CuGaCl4 (Pna21) / hybrid DFT (HSE06) / calculated band gap 3.83 eV
Mn7GeN2 (P4/mmm) / r2SCAN+SOC / orbital moments (spins along c, N) -0.002 μB / orbital moments (spins along a, N) 0.000 μB
Hf3ZrO8 (P1), interstitial H, in the growth that favours it most / r2SCAN with HSE06 band edges / formation energy with Fermi level in mid gap 1.11 eV
Sc6GeAs3P2 (C2/m) / DFT (r2SCAN) / unscreened plasma energy of free electrons 2.87 eV / least unscreened plasma energy over polarisations 2.54 eV / lowest plasmon 17.24 eV / sunlight absorbed by an opaque piece 56 % / daylight through a 10 nm film 35 % / width of hyperbolic range 0.00 eV
La4Mg (No. 87), spin-orbit: if heavy / DFT (r2SCAN) / logarithmic mean energy of the phonons that couple in r2SCAN, with any correction for spin-orbit coupling 4.8 meV / London penetration depth without defects in r2SCAN, with any correction for spin-orbit coupling 96 nm / coherence length without defects in r2SCAN, with any correction for spin-orbit coupling 16 nm / spread of the superconducting gap over the Fermi surface in r2SCAN, with any correction for spin-orbit coupling 19 % / product of λ and the phonons' mean square energy in r2SCAN, with any correction for spin-orbit coupling 75 meV²
strontium bismuth tantalate (No. 41), (010) surface plane, outermost layer a half-occupied layer of O, subsurface Ta, from the bulk band edges / DFT (r2SCAN) / surface electron affinity 5.89 eV; vs experiment: SrBi2Ta2O9 (Cmc21): surface electron affinity = 3.4 eV (film, XPS)
Ba2Au3ZnGe4 (No. 115) / DFT (r2SCAN) / electrons per atom (filled shells, Ge 4s) 1.7 / band centre from the Fermi level (filled shells, Ge 4s) -8.27 eV / electrons per atom (filled shells, Ge 4p) 3.3 / band centre from the Fermi level (filled shells, Ge 4p) -2.85 eV
RuPd (No. 166) / DFT (LDA) / resistivity times mean free path, ρλ (in the basal plane) 4.776 10⁻¹⁶ Ω m² / resistivity times mean free path, ρλ (along c) 4.346 10⁻¹⁶ Ω m²
In3GaO6 (No. 148), (10-11) surface plane, outermost layer a half-occupied layer of Ga, subsurface O, from the bulk band edges / DFT (r2SCAN) / surface ionization energy 7.05 eV
neptunium (No. 129), (001) in-plane biaxial strain of +2.4% / WC / density of states within about 0.2 eV of the Fermi level 2.555 states/eV per atom / mean Fermi velocity 1.827 10⁵ m/s
SnHgZn2S4 (No. 121) / HLE17 / calculated smallest direct gap 2.055 eV
Cs3Mg2Cl7 (No. 139), calculated at 300 K / r2SCAN+rVV10 / frequency below which heat is carried in 100 nm grains (50%) 49 cm-1 / frequency below which heat is carried in 100 nm grains (90%) 214 cm-1
Na3AgU2S6 (No. 12) / DFT (r2SCAN) / field gradient Vzz (Ag) 2.38 ×10²¹ V/m² / field gradient's asymmetry (Ag) 0.05
melt-quenched amorphous SnO2–In2O3–WO3 (85.1 mol% SnO2, 6.4 mol% In2O3, 8.5 mol% WO3) / r2SCAN+rVV10 (remark: a learned potential made the glass; this method failed its lab check; its conductivities tend to be low) / Allen-Feldman thermal conductivity (100 K) 0.414 W/(m K) / Allen-Feldman thermal conductivity (150 K) 0.555 W/(m K) / Allen-Feldman thermal conductivity (200 K) 0.653 W/(m K) / Allen-Feldman thermal conductivity (250 K) 0.723 W/(m K) / Allen-Feldman thermal conductivity (400 K) 0.833 W/(m K) / Allen-Feldman thermal conductivity (500 K) 0.866 W/(m K)
Ba4GaSn3 (No. 25) / DFT (r2SCAN) (remark: metallic, and in good metals electrons carry most of the heat) / bulk over shear modulus 1.62 / longitudinal sound speed 3.21 km/s / transverse sound speed 1.87 km/s / mean sound speed 2.07 km/s / Debye temperature 182 K / minimum lattice thermal conductivity 0.34 W/(m K)
Ru2Ge3 (Pbcn), electrons / r2SCAN+SOC (remark: The undoped crystal's own electrons and holes change the coefficient by 10 μV/K or more up to 10¹⁹ per cm³ at 600 K and up to 10²⁰ at 900 K, and the second set's often at heavier doping and lower temperature too. Those values, of which some even have their sign reversed, hang on the gap, and on giving electrons and holes the same relaxation time. In the DFT code and without spin-orbit coupling, HSE06 gives these bands a gap of 0.87 eV) / highest power factor over relaxation time (300 K) 9.7 ×10¹⁰ W/(m K² s) / highest power factor over relaxation time (600 K) 21 ×10¹⁰ W/(m K² s) / highest power factor over relaxation time (900 K) 31 ×10¹⁰ W/(m K² s)
C18H26N6O10 (No. 2) / hybrid DFT (HSE06) / calculated least direct gap 4.76 eV / calculated band gap with spin-orbit coupling 4.73 eV
RbKBi2O6 (No. 225) / DFT (r2SCAN) / magnetic moment 0.00 μB per atom
LiAuGa (No. 187) / DFT (r2SCAN) / volume 16.3 Å³ per atom
ZrCo2Ni4 (No. 139) / DFT (r2SCAN) / plasma frequency 3.83 eV / rms Fermi velocity 2.83 ×10⁵ m/s / resistivity times mean free path 11.2 ×10⁻¹⁶ Ω m² / lowest plasma frequency 3.81 eV / highest plasma frequency 3.88 eV / resistivity times mean free path along best axis 9.74 ×10⁻¹⁶ Ω m²
TlBa2PrCu2O7 (P4/mmm) / hybrid DFT (HSE06) (remark: 4f moments left out) / sizes of the largest moments within atomic spheres (Cu) 0.67 μB
TaRu2 (No. 62) / DFT (r2SCAN) / volume 15.0 Å³ per atom
Zr2P2O (C2/m), -1% biaxial strain in the (100) plane / hybrid DFT (HSE06) / calculated band gap 0.00 eV
MgZnO2 (No. 187), 4.5 GPa / DFT (PBEsol) / lowest optical phonon at the zone centre (negative if imaginary) 199.4 cm⁻¹ / mean lattice thermal conductivity at 300 K 33.21 W/(m K) / lattice thermal conductivity across the c axis at 300 K 26.42 W/(m K) / lattice thermal conductivity along the c axis at 300 K 46.77 W/(m K) / mean lattice thermal conductivity at 300 K with a single isotope of each element 34.84 W/(m K)